DFT results

Task: estimate the DFT (PBEsol) result for ScTaO4 (space group I-4m2, No. 119).
Answer: volume of the unit cell 156.6 Å³ and number of formula units Z 2